Simulation summary

formula; space group; functional; remark; result
B2 PdAl; -; DFT (PBE); doubtful: the cell isn't fully relaxed; "volume of the unit cell (2 atoms) 29.20 Å³; volume per atom 14.60 Å³"
SrPtGa3; I4mm; PET-OMat-S (machine-learned potential); -; "unit-cell volume 211.5 Å³; number of atoms in the cell 10; volume per atom 21.15 Å³"